r2SCAN gives Sr2RuAgN (P4/mmm) an enthalpy of formation of -0.4 eV/atom.
HSE06 predicts that HfNb3Zn4 (I4/mmm, no. 139) has an electronic DOS in a window of about ±0.2 eV centered on the Fermi energy of 0.381 states/eV per atom, a Voigt–Reuss–Hill shear modulus of 69.92 GPa, a Hill-averaged Young's modulus of 179.7 GPa, a C11 of 229.6 GPa, a C12 of 96.29 GPa and a C13 of 104.8 GPa.